Simulation summary

| Compound | Space group | Functional | Theoretical VBM–CBM gap [eV] |
|---|---|---|---|
| orthorhombic Ti-Ni-Zn compound Ti₂Ni₂Zn | Immm | r2SCAN | 0.00 |
| hexagonal rubidium sodium lutetium oxide (RbNaLu₂O₄) | P6₃/mmc | HSE06 | 5.31 |